Task: estimate the r2SCAN+rVV10 result for Cu2SiSe3 (Cc).
Answer: volume of the conventional unit cell (Z = 4) 489.8 Å³ and volume per atom 20.41 Å³

Q: What does r²SCAN give for ordered NiGe0.125Si0.875 (P-1, #2)?
A: The volume of the conventional unit cell is 386.2 Å³ and the number of atoms in the cell is 32.

Task: estimate the r²SCAN result for Au6InAl3 (P21/m).
Answer: volume of the conventional unit cell 369.4 Å³ and number of formula units Z 2

Task: estimate the PET-OMAD-S (machine-learned potential) result for La2PdIrGa4 (Amm2, #38) (remark: doubtful: it relaxed to a cell whose proportions differ from the given one's by over 8%).
Answer: volume of the conventional unit cell 312.2 Å³ and number of formula units Z 2

Q: What does rVV10 give for Ta2NbSnS8 (Pmm2, #25)?
A: The volume of the conventional unit cell is 254.2 Å³ and the number of atoms in the cell is 12.

Task: estimate the r²SCAN result for KNaBaSn (F-43m, #216).
Answer: volume of the conventional unit cell 570.9 Å³ and number of atoms in the cell 16

Q: What does MACE-MPA-0 (machine-learned potential) give for CoCu8 (I4/mmm, #139)?
A: The volume of the conventional unit cell (Z = 2) is 214.5 Å³.

Task: estimate the PBE result for hexagonal-diamond Ge (P63/mmc).
Answer: volume of the conventional unit cell (4 atoms) 98.31 Å³

Task: estimate the PBEsol result for BaTaRhO6 (P312).
Answer: volume of the conventional unit cell 136.3 Å³ and number of formula units Z 1

Q: What does r²SCAN give for LiAg2VO4 (P2_1/c, #14)?
A: The volume of the conventional unit cell is 419.8 Å³, the number of atoms in the cell is 32 and the volume per atom is 13.12 Å³.

Task: estimate the SevenNet-l3i5 (machine-learned potential) result for AgBiF4 (I4_1/amd, #141).
Answer: volume of the conventional unit cell (24 atoms) 379.5 Å³

Q: What does PET-MAD-S 1.6 (machine-learned potential) give for HfTaNbMo3 (Cmm2, #35)?
A: The volume of the conventional unit cell (12 atoms) is 207.0 Å³.

Q: What does PET-MAD-S 1.6+D3(BJ) (machine-learned potential) give for monoclinic tetrathiafulvalene (C6H4S4)?
A: The volume of the conventional unit cell (28 atoms) is 370.5 Å³.

Task: estimate the r2SCAN+D3(BJ) result for LaHTeSe (Pm, #6).
Answer: volume of the conventional unit cell (Z = 2) 216.9 Å³

Q: What does PET-MAD-S 1.6+D3(BJ) (machine-learned potential) give for GeSSe (P3m1, #156)?
A: The volume of the conventional unit cell (3 atoms) is 63.63 Å³.

Q: What does r2SCAN+rVV10 give for Na2LiScBr6 (R3, #146)?
A: The volume of the conventional unit cell (hexagonal axes) is 806.1 Å³ and the number of atoms in the cell is 30.

Task: estimate the r²SCAN result for K2Y4Cu4Se9 (C2/m, #12).
Answer: volume of the conventional unit cell 908.6 Å³ and number of formula units Z 2

Task: estimate the r²SCAN result for L21 Ru2MnGe.
Answer: volume of the conventional unit cell (Z = 4) 214.2 Å³ and volume per atom 13.39 Å³

Task: estimate the r2SCAN+rVV10 result for Sr3GeO (Imma, #74).
Answer: volume of the conventional unit cell (20 atoms) 507.4 Å³

Q: What does rev-vdW-DF2 give for Cs2ZrCl4F2 (C2/m)?
A: The volume of the conventional unit cell (Z = 2) is 527.4 Å³.

Q: What does PBEsol give for CdSnPBi (R3m, #160)?
A: The volume of the conventional unit cell (hexagonal axes) is 367.9 Å³, the number of formula units Z is 3 and the volume per atom is 30.66 Å³.

Task: estimate the LDA result for Ga6P2AsSb3 (P3m1).
Answer: volume of the conventional unit cell (12 atoms) 289.7 Å³

Task: estimate the r2SCAN+D4 result for beta-H2CdO2.
Answer: volume of the conventional unit cell 48.97 Å³ and number of atoms in the cell 5

Task: estimate the PBEsol result for EuPtSn2Si (I4mm).
Answer: volume of the conventional unit cell (10 atoms) 223.2 Å³

Q: What does PBEsol give for wurtzite InN (P63mc)?
A: The volume of the conventional unit cell is 61.99 Å³ and the number of atoms in the cell is 4.

Q: What does r2SCAN+D3(BJ) give for W4MoS6Te4 (Cm, #8)?
A: The volume of the conventional unit cell is 637.6 Å³ and the number of formula units Z is 2.

Q: What does PBE give for HfTaNb2N4 (C2/m, #12)?
A: The volume of the conventional unit cell (16 atoms) is 177.1 Å³ and the volume per atom is 11.07 Å³.

Q: What does PBE give for Hg (elemental mercury) (P6/mmm, #191)?
A: The volume of the conventional unit cell is 90.11 Å³ and the number of atoms in the cell is 3.

Task: estimate the RPBE result for Bi12SiO20 (bismuth silicon oxide) (I23, #197).
Answer: volume of the conventional unit cell 1142 Å³, number of formula units Z 2 and volume per atom 17.31 Å³

Task: estimate the PBE result for InAuTe (P63/mmc) (remark: doubtful: it relaxed to a cell whose proportions differ from the given one's by over 8%).
Answer: volume of the conventional unit cell 177.7 Å³ and number of atoms in the cell 6

Q: What does r²SCAN give for Y3PdAg2 (P-3m1)?
A: The volume of the conventional unit cell (Z = 1) is 137.9 Å³.

Q: What does r²SCAN give for Hf5MoFe4 (P4/mmm, #123)?
A: The volume of the conventional unit cell (10 atoms) is 160.7 Å³.